First-principles data

| Crystal | Space group | Method | Result |
|---|---|---|---|
| LuPo (lutetium polonide) | Fm3̄m, No. 225 | GGA-PBEsol | volume of the unit cell 232.4 Å³; number of atoms in the cell 8 |
| Ca₂ZnNiRu | Cm, No. 8 | GGA-PBEsol | volume of the unit cell 191.2 Å³; number of formula units Z 2; volume per atom 19.12 Å³ |
| InGaTe₂ | R3̄m, No. 166 | PET-MAD-S 1.6 (machine-learned potential) | volume of the unit cell (hexagonal axes) 332.8 Å³; number of formula units Z 3 |
| HfNbC₂ | R3̄m, No. 166 | GGA-PBEsol | volume of the unit cell (hexagonal axes, Z = 6) 277.8 Å³; volume per atom 11.57 Å³ |
| Re₂BeAlSi₂ | P4mm, No. 99 | r²SCAN | volume of the unit cell 76.62 Å³; number of formula units Z 1 |
| LaTaO₄ (lanthanum tantalate) | Cmc2₁, No. 36 | SevenNet-0+D3(BJ) (machine-learned potential) | volume of the unit cell (Z = 4) 329.6 Å³ |
| Rb₆Na₄Tl₁₂Pb | Im3̄, No. 204 | r²SCAN+rVV10 | volume of the unit cell (46 atoms) 1568 Å³ |
| AuAlSnS₄ | I4̄, No. 82 | HSE | volume of the unit cell (Z = 2) 333.5 Å³ |
| LaTiNO2 | I212121 | GGA-PBEsol | volume of the unit cell (20 atoms) 241.5 Å³ |
| YOF | P-3m1 | r²SCAN+D4 | volume of the unit cell (12 atoms) 165.1 Å³ |
| FeCoNi₈ | P4/m, No. 83 | HSE | volume of the unit cell (Z = 1) 113.3 Å³; volume per atom 11.33 Å³ |
| GaAl3B5 | P-3m1 | r²SCAN | volume of the unit cell 178.6 Å³; number of formula units Z 2; volume per atom 9.920 Å³ |
| RuOBr2 | Immm | r²SCAN | volume of the unit cell 174.0 Å³; number of formula units Z 2 |
| Ir2CuP2Cl | I4/mmm | r²SCAN | volume of the unit cell 214.1 Å³; number of atoms in the cell 12 |
| SrInGe | C2/m | GGA-PBEsol | volume of the unit cell 313.7 Å³; number of formula units Z 4 |
| InGaSSe | R3m | r²SCAN+D3(BJ) | volume of the unit cell (hexagonal axes) 304.7 Å³; number of atoms in the cell 12 |